| Compound | Symmetry | Case | Theory | Remark | Result |
|---|---|---|---|---|---|
| La$_{2}$Pd$_{2}$Zn | P4/mbm, no. 127 | - | DFT (r2SCAN) | - | intraband plasma frequency 3.57 eV; v$_{F}$,rms 4.46 ×10⁵ m/s; ρ$_{0}$ × λ 18.3 ×10⁻¹⁶ Ω m²; ħω_p,min 3.41 eV; highest plasma frequency ω$_{p}$ in any direction 3.86 eV; ρλ product along the best axis 14.3 ×10⁻¹⁶ Ω m² |
| CdCu$_{2}$S$_{2}$SiTe$_{2}$ | C2, no. 5 | [001] axis strained by +2%, remaining dimensions unchanged | PET-OMat-S (machine-learned potential) | - | lowest zone-centre optic mode frequency (negative when imaginary) 50.03 cm⁻¹ |
| F$_{7}$Gd$_{2}$Rb | Cmmm, no. 65 | - | DFT (r2SCAN) | - | second-order elastic constant C$_{11}$ 136 GPa; second-order elastic constant C$_{12}$ 36.9 GPa; second-order elastic constant C$_{13}$ 12.5 GPa; second-order elastic constant C$_{22}$ 88.5 GPa; second-order elastic constant C$_{23}$ 11.6 GPa; second-order elastic constant C$_{33}$ 153 GPa |
| TiFe2Ni4Zn2Al3 | P-3m1 | - | DFT (r2SCAN) | the magnetic order is undecided | magnetization M 0.31 Bohr magnetons per atom |
| Cu$_{2}$Rh | P-62m, no. 189 | - | MACE-MPA-0 (machine-learned potential) | - | heat of formation 0.15 eV atom⁻¹ |
| As$_{2}$CoU | P4/nmm, no. 129 | - | DFT (r2SCAN) | - | Fermi-level DOS projected onto U 6d orbitals (per eV per U atom) 0.18; Fermi-level DOS projected onto U 5f orbitals (per eV per U atom) 1.21; Fermi-level DOS projected onto Co 3d orbitals (per eV per Co atom) 0.44; Fermi-level DOS projected onto As 4s orbitals (per eV per As atom) 0.014; Fermi-level DOS projected onto As 4p orbitals (per eV per As atom) 0.17 |
| Fe6SiB2 | Immm | - | DFT (r2SCAN) | - | magnetization M 1.51 Bohr magnetons per atom |
| TaTiSi | I4/mmm | - | DFT (r2SCAN) | without LO-TO splitting | ω$_{max}$(Γ) 414 cm⁻¹ |
| LaMgSi$_{2}$Zn$_{2}$ | P-3m1, no. 164 | - | DFT (r2SCAN) | - | ρλ product along the least favorable axis 31.6 ×10⁻¹⁶ Ω m² |
| La2RuZn16 | R3m | - | DFT (r2SCAN) | - | imaginary part of the interband dielectric function at 0.5 eV 118; imaginary part of the interband dielectric function at 0.75 eV 73; imaginary part of the interband dielectric function at 1 eV 54; imaginary part of the interband dielectric function at 1.25 eV 39; imaginary part of the interband dielectric function at 1.5 eV 33; imaginary part of the interband dielectric function at 2 eV 25 |
| Pd$_{4}$PtZr | Cmmm, no. 65 | - | DFT (r2SCAN) | - | zz component of the Zr electric-field-gradient tensor in its principal axis system -0.91 ×10²¹ V/m²; modulus of the zirconium nuclear quadrupole coupling e²Qq/h 3.87 MHz; highest ν$_{NQR}$(Zr) 1.16 MHz |
| HgMnO$_{6}$Te | P312, no. 149 | - | hybrid DFT (HSE06) | - | calculated direct band gap 3.42 eV; calculated E$_{g}$^SOC 2.73 eV |
| a-Hf$_{18.18}$La$_{18.18}$O$_{63.64}$ | - | vacancy on the O site, averaged over sites | hybrid DFT (HSE06) | this method failed its lab check; a learned potential made the glass | effective U for charge state +1 0.32 eV; effective U for charge state 0 0.51 eV; effective U for charge state -1 0.30 eV |
| Al$_{2}$Au$_{2}$Mg | Pmmn, no. 59 | - | DFT (r2SCAN) | - | Fermi-level DOS projected onto Au 5d orbitals (per eV per Au atom) 0.060; Fermi-level DOS projected onto Al 3p orbitals (per eV per Al atom) 0.37 |
| gold monosulfide (AuS) | C2/m, no. 12 | holes in the valence band | HSE06 + spin-orbit coupling | - | maximum S²σ/τ at 300 K for abs(S) ≥ 100 μV/K 9.6 ×10¹⁰ W/(m K² s); maximum S²σ/τ at 600 K for abs(S) ≥ 100 μV/K 29 ×10¹⁰ W/(m K² s) |
| (110) colusite Cu$_{13}$Ge$_{3}$MoS$_{16}$ surface | - | top layer Cu$_{3}$GeS$_{4}$, then Cu$_{4}$MoS$_{4}$ | DFT (r2SCAN) | - | E$_{vac}$ − E$_{F}$ 5.24 eV |